Simulation summary

According to r2SCAN, tetragonal Ca$_2$Pd$_3$ZnGa$_4$ in P$\bar{4}$m2 has a hyperbolic bandwidth of 0.00 eV and an average interband dielectric loss factor ε″ over the 800–2500 nm band of 40.
At the r2SCAN+rVV10 level, cubic Cs$_4$CaCd$_3$Br$_{12}$ in Im$\bar{3}$m shows a conduction-band density-of-states effective mass of 0.28 m_e, an effective density of states for electrons at room temperature of 3.8e+18 cm^-3, a ΔE to next CB of 2.80 eV, a hole effective mass of 1.6 m_e, a hole DOS effective mass of 1.8 m_e and an effective density of states for holes at room temperature of 6e+19 cm^-3.